First-principles data

[r2SCAN shifted to the HSE06 gap] CeSeF [P4/nmm, #129]: n_o(589 nm) = 2.67, RI at 589 nm (along c) = 2.34
[r2SCAN shifted to the HSE06 gap] Na₄NiU₃N₈ [C2/m, #12]: 589 nm index of refraction with vibration direction nearly normal to (001) = 2.26, index of refraction at 4° to the a-axis for a wavelength of 589 nm = 3.18, n_b(589 nm) = 3.21
[r2SCAN shifted to the HSE06 gap] LaInO3 [Imma]: a-axis refractive index at 589 nm = 2.07, n_b(589 nm) = 2.06, RI at 589 nm (along c) = 2.14
[r2SCAN+rVV10 shifted to the HSE06 gap] Sr₂CaSnS₄ [P2/m, #10]: a-axis refractive index at 589 nm = 2.59, refractive index n for 589 nm light polarised normal to (001) = 2.63, n_b(589 nm) = 2.63